DFT results

La2Mg2Co in P4/mmm by r²SCAN => worst-axis ρ0λ 21.5 ×10⁻¹⁶ Ω m², charge-current spin polarization Pj 0.0 %
Pd6In5Sn in Cmmm by r²SCAN => worst-axis ρ0λ 12.7 ×10⁻¹⁶ Ω m²
Zr2Co3Al in P63/mmc by r²SCAN => worst-axis ρ0λ 16.2 ×10⁻¹⁶ Ω m², charge-current spin polarization Pj 15 %